Calculated properties

With r2SCAN, we obtain for PbLiSeF [P4/nmm] a hole mass (harmonic mean over directions) of 0.771 m_e.
With r2SCAN, we obtain for Mg3RuPd2Sn3 [P-62m, hexagonal] a field gradient Vzz (Sn) of -11.6 ×10²¹ V/m² and a field gradient's asymmetry (Sn) of 0.71.
Calculations on NaYMnBr6 [P-31c, trigonal] with r2SCAN+U+rVV10 yield an electron density of states mass of 6.4 m_e, an effective density of conduction states at 300 K of 4e+20 per cm³, a distance to the next conduction band of its spin of 0.04 eV, a hole mass of 10 m_e, a hole density of states mass of 13 m_e and an effective density of valence states at 300 K of 1.1e+21 per cm³.
Calculations on L-Mg2NF(100) surface with r2SCAN yield a surface energy of 1.08 J/m².
With r2SCAN+rVV10, we obtain for α-Bi2Se3 a formation energy of -0.44 eV per atom. Experimentally, it has a formation enthalpy of -140 kJ/mol (tetradymite type, 273 K).
With r2SCAN+U, we obtain for LaCrMoO6 [P-31c, trigonal] a mean spins with what they induce (Cr) of 3 μB.
With r2SCAN, we obtain for Lu4Zn5Ge6 [Cmc2_1, orthorhombic] a colour CIELAB (L*) of 78, a colour CIELAB (a*) of -1, a colour CIELAB (b*) of -1 and a colour CIELAB (C*) of 2.
Calculations on oxygen-site bromine (3-fold site) in M-YTaO4 [C2/c, monoclinic] (substitution level 1/16) with PBEsol yield a net spin moment of the cell of 1 μB.
Calculations on Mg4CuIn3 [P4/mmm, tetragonal] with r2SCAN yield an interband ε2 (0.5 eV) of 85, an interband ε2 (0.75 eV) of 29, an interband ε2 (1 eV) of 45, an interband ε2 (1.25 eV) of 50, an interband ε2 (1.5 eV) of 23 and an interband ε2 (2 eV) of 15.
Calculations on Ba2OsP2 [I4/mmm, tetragonal] with r2SCAN+SOC yield a density of states within about 0.2 eV of the Fermi level of 0.451 states/eV per atom, a largest spin moment on one atom of 0.418 μB and a largest orbital moment on one atom, in size of 0.217 μB.
Calculations on Nb2FePt [P4/mmm, tetragonal] with r2SCAN yield a states at the Fermi level per eV per atom of its element (Nb 4d) of 0.71, a states at the Fermi level per eV per atom of its element (Fe 3d) of 0.67 and a states at the Fermi level per eV per atom of its element (Pt 5d) of 0.24.
With r2SCAN with HSE06 band edges, we obtain for an yttrium monovacancy in La2YRhO6 [P2_1/c, monoclinic] (Δμ at the growth limit of lowest defect ΔHf) (remark: further charges may be stable) a formation energy with Fermi level in mid gap of -1.54 eV.